{"compound": "O9Te4", "space_group": "R-3", "system": "Cl-on-O substitution (ClO), Wyckoff site 18f, x = 0.03, y = 0.18, z = 0.9", "method": "HSE", "ε(+/-) − Ev [eV]": 2.56, "Ec − ε(+/-) [eV]": 1.01}